Computed values

CuFe5Se8 (copper iron selenide) (F-43m, cubic) was studied in M06-SX (remark: doubtful: the run may have ended in a false, metastable or unconverged electronic or spin state), where its largest spin moment on one atom equals 3.296 μB.

V_{N} (q = 0) in Ag3C6K2N6Na (P-31m, trigonal) (cell size N_atoms = 36) was studied in PBEsol (remark: doubtful: differences from other cells or methods may come from unequal k-meshes, smearings or other settings), where its largest spin moment on one atom equals 1.499 μB.